Calculated properties

PrNi₂In [Pmma, #51] / DFT-r2SCAN / volume of the conventional unit cell (Z = 2): 148.7 Å³ / volume per atom: 18.59 Å³
CaFeN₂ [I4̄2d, #122] / DFT-r2SCAN / cell volume V (16 atoms): 198.1 Å³
Pd₃AuS₄ [P4₂/m, #84] / DFT-r2SCAN / cell volume: 288.5 Å³ / number of atoms in the cell: 16 / volume per atom: 18.03 Å³
KAl₅P₄Te₂ [I4̄m2, #119] / DFT-r2SCAN / volume of the unit cell: 582.2 Å³ / number of atoms in the cell: 24